Computed values

- Ge3AsTe4 (Imm2): r2SCAN+rVV10 R at λ = 450 nm 79 %, R at λ = 550 nm 79 %, R at λ = 633 nm 77 %, R at λ = 650 nm 77 %
- In4PtYb (#63): r²SCAN R at λ = 450 nm 64 %, R at λ = 550 nm 65 %, R at λ = 633 nm 63 %, R at λ = 650 nm 63 %
- Al2CuLa8 (#12): r²SCAN R at λ = 450 nm 66 %, R at λ = 550 nm 66 %, R at λ = 633 nm 65 %, R at λ = 650 nm 65 %
- Al4NiHo (#63): r²SCAN R at λ = 450 nm 58 %, R at λ = 550 nm 57 %, R at λ = 633 nm 56 %, R at λ = 650 nm 57 %
- EuCeN2 (#166): r²SCAN R at λ = 450 nm 27 %, R at λ = 550 nm 31 %, R at λ = 633 nm 31 %, R at λ = 650 nm 30 %
- Ir4NbY2Si3 (#115): r²SCAN R at λ = 450 nm 46 %, R at λ = 550 nm 43 %, R at λ = 633 nm 46 %, R at λ = 650 nm 46 %
- PdRh2Zr3 (#65): r²SCAN R at λ = 450 nm 33 %, R at λ = 550 nm 43 %, R at λ = 633 nm 58 %, R at λ = 650 nm 60 %
- NiMg5La (#63): r²SCAN R at λ = 450 nm 66 %, R at λ = 550 nm 65 %, R at λ = 633 nm 66 %, R at λ = 650 nm 66 %